Simulation summary

We ran r2SCAN+rVV10 on Sc4GeTe4 (C2/m) and found that its interband contribution to ε_2 at 0.5 eV is 0.52, its interband contribution to ε_2 at 0.75 eV is 1.9, its interband contribution to ε_2 at 1 eV is 3.4, its interband contribution to ε_2 at 1.25 eV is 12, its interband contribution to ε_2 at 1.5 eV is 15 and its interband contribution to ε_2 at 2 eV is 14.

We ran r2SCAN on the (010) surface of beta-Ti4Bi2O11 (terminated by Ti4Bi2O11 over Ti4Bi2O11) and found that its surface energy per unit area is 0.8 J/m^2.

When the O self-interstitial (O_i) in TiSrO3 (P4mm) (Δμ at the growth limit of lowest defect ΔH_f) is calculated with r2SCAN with HSE06 band edges (remark: further charges may be stable; By its imaginary polar vibration the perfect crystal would distort at 0 K, and these numbers are for the undistorted form), the defect formation energy ΔH_D,q (q = 0, E_F = E_V) is 2.73 eV, the defect formation energy ΔH_D,q (q = -1, E_F = E_V) is 5.13 eV and the defect formation energy ΔH_D,q (q = -2, E_F = E_V) is 6.86 eV.

We ran Stillinger-Weber (force field) on Cd4S3Te (Cm) (-1% uniaxial strain along [100]) and found that its lowest optical phonon frequency at Γ (imaginary shown as negative) is 74.76 1/cm.

We ran r2SCAN with HSE06 band edges on the F self-interstitial (F_i) in InScF4 (C2/c) (Δμ at the growth limit of lowest defect ΔH_f) and found that its defect formation energy ΔH_D,q (q = +1, E_F = E_V) is -0.06 eV.

When 1T-HfTe2 (P-3m1) (under 0.5 GPa) is calculated with r2SCAN+D3(BJ), the lowest optical phonon frequency at Γ (imaginary shown as negative) is 96.75 1/cm.

We ran r2SCAN + SOC on TiFeSb (F-43m) and found that its magnetization due to electron spin is 0.21 T.

When InNiLa3S7 (P63) is calculated with PBEsol (remark: not the ground state), the largest atomic spin magnetic moment is 1.195 μ_B.

We ran r2SCAN+rVV10 shifted to the HSE06 gap on Sr2GeBr6 (P21/c) and found that its long-wavelength refractive index is 2.04, its high-frequency dielectric constant ε_∞ is 4.18, its index of refraction at 589 nm is 2.12, its long-wavelength refractive-index anisotropy is 0.027, its refractive-index anisotropy at 589 nm is 0.031 and its Abbe no. is 19.

When Ba2CdB2O6 (C2/m) is calculated with r2SCAN, the lowest optical phonon frequency at Γ (imaginary shown as negative) is 84.34 1/cm, the average ε_∞ is 3.364 and the n_∞ (orientational average) is 1.834.

We ran r2SCAN on Mg5NiPt6 (Immm) and found that its mass density is 12.45 g/cm^3, its energy relative to competing phases is 22 meV atom⁻¹, its cohesion energy is 4.71 eV per atom and its total density of states (TDOS) at E_F is 0.34 per eV per atom.

When HfCs2BrCl4I (I4mm) is calculated with r2SCAN, the formation energy is -2.2 eV per atom.

We ran r2SCAN on Zn5IrRh2Mg2 (P4/mbm) and found that its interband contribution to ε_2 at 0.5 eV is 65, its interband contribution to ε_2 at 0.75 eV is 29, its interband contribution to ε_2 at 1 eV is 18, its interband contribution to ε_2 at 1.25 eV is 12, its interband contribution to ε_2 at 1.5 eV is 11 and its interband contribution to ε_2 at 2 eV is 12.

We ran PBEsol on AcCsSe2 (P63/mmc) and found that its lowest optical phonon frequency at Γ (imaginary shown as negative) is 26.31 1/cm, its average ε_∞ is 5.105, its n_∞ (orientational average) is 2.259 and its extraordinary minus ordinary refractive index is -0.177.

When C4H17MnN3O10S (P-1) is calculated with r2SCAN+U+rVV10, the formation energy is -0.9 eV per atom.

We ran r2SCAN on the 193Ir Mössbauer spectrum of CaIrZnAl (Cmc21) and found that its isomeric shift of iridium referred to Ir metal is 1.28 mm/s.

We ran r2SCAN+U on NiV2O6 (C2/m) (at 600 K) and found that its median heat-carrier speed in the most thermally conductive direction is 3.2 km/s and its median heat-carrier lifetime in the most thermally conductive direction is 0.49 ps.

When Zn3MgSr3 (Cmcm) is calculated with r2SCAN, the G-modulus is 10.9 GPa, the Young's modulus is 29.0 GPa, the Poisson's ratio ν is 0.33, the mass density is 3.88 g/cm^3, the modulus of hydrostatic compression is 27.7 GPa and the Ranganathan–Ostoja-Starzewski anisotropy index is 1.6.

When P incorporated on the Si sublattice complexed with H in an interstitial position (P_Si–H_i) in β-Si3N4 is calculated with PBE0, the (+2/0) level relative to the valence band maximum is 2.68 eV and the (0/-2) level relative to the valence band maximum is 4.70 eV.

When an InGaO3(10-10) (P63/mmc)/sodium yttrium sulfide (0001) (R-3m) junction is calculated with r2SCAN+rVV10, the work per unit area to separate the interface into two free surfaces is 0.510 J/m^2, the minimum atom–atom distance between film and substrate is 2.30 Å and the interfacial dipole is 1.75 eV.

We ran r2SCAN+rVV10 on Sr2CaNi3Si6 (C2/m) and found that its average volume per atom is 18 Å^3/atom.

We ran r2SCAN+rVV10 on C18H10F2N2O (P-1) and found that its m_e* at 16° from [111] is 3.1 m_e, its effective mass of electrons at an angle of 16° to the crystallographic c axis is 7.1 m_e and its m_e* at 20° from [1−10] is 28 m_e.

We ran r2SCAN with HSE06 band edges on vanadium incorporated on the Be sublattice in B3 BeSe and found that its zero-phonon line (ZPL) for electron capture at q = +1 is 1.80 eV, its E_rel (e⁻ capture at q = +1) is 0.33 eV, its mean phonon energy E_ph for capture of an electron by the +1 charge state is 47 meV, its lower bound on the Huang–Rhys factor S for electron capture in charge state +1 is 7.1, its classical electron capture barrier for charge state +1 is 1.63 eV and its vertical emission energy for radiative electron capture by the +1 state is 1.47 eV.

When TlCrP2O7 (P21/c) is calculated with r2SCAN+U, the E_hull is 0.0 meV atom⁻¹, the mass density is 4.86 g/cm^3 and the DFT+SOC formation energy is -2.327 eV per atom.

When the interface of GaAsSb (Sb fraction 0.75) with InAlAs (In fraction 0.75), (001) orientation, at the in-plane lattice constant of GaAs0.3125Sb0.6875 is calculated with HSE06 + SOC, the conduction band offset (In0.75Al0.25As relative to GaAs0.25Sb0.75) is -0.381 eV, the valence band offset (GaAs0.25Sb0.75 relative to In0.75Al0.25As) is 0.650 eV, the computed band gap of GaAs0.25Sb0.75 is 0.588 eV and the computed band gap of In0.75Al0.25As is 0.856 eV.

We ran MACE-MPA-0 (machine-learned potential) on AlAu5 (Cmmm) (remark: without LO-TO splitting) and found that its top zone-centre optical mode is 170 1/cm.

We ran PBEsol on TiCdCl6 (R-3) and found that its formation energy is -1.4 eV per atom.

When PbRaSe2 (R-3m) is calculated with PET-MAD-S 1.6 (machine-learned potential), the compression modulus is 41 GPa.

When TiBa2S4 (Pnma) is calculated with r2SCAN, the computed bandgap is 2.4 eV.

We ran r2SCAN + SOC on Ba2Mg2P3 (C2/m) (remark: The undoped crystal's own electrons and holes change the coefficient by 10 μV/K or more up to 10¹⁸ per cm³ at 600 K and up to 10¹⁹ at 900 K, and the second set's often at heavier doping and lower temperature too. Those values, of which some even have their sign reversed, hang on the gap, and on giving electrons and holes the same relaxation time. r2SCAN usually makes a gap too narrow. HSE06 gives these bands a gap of 0.94 eV) and found that its electrical conductivity divided by relaxation time (undoped, third-best conducting axis, 300 K) is 7.9e-06 ×10¹⁸ per Ω m s, its electrical conductivity divided by relaxation time (undoped, third-best conducting axis, 600 K) is 0.0050 ×10¹⁸ per Ω m s and its electrical conductivity divided by relaxation time (undoped, third-best conducting axis, 900 K) is 0.046 ×10¹⁸ per Ω m s.

We ran r2SCAN on RhHgF6 (R-3) and found that its E_hull is 0.0 meV atom⁻¹, its cohesion energy is 3.07 eV per atom, its mass density is 6.19 g/cm^3 and its DFT+SOC formation energy is -1.672 eV per atom.

We ran r2SCAN on ZnBa2N2 (I4/mmm) (300 K) and found that its a-axis κ_ph within one 100 nm crystallite is 2.1 W m-1 K-1, its κ_L along b in a single 100 nm grain is 2.1 W m-1 K-1 and its single-grain lattice thermal conductivity κ_l (c axis, 100 nm grain) is 2.6 W m-1 K-1.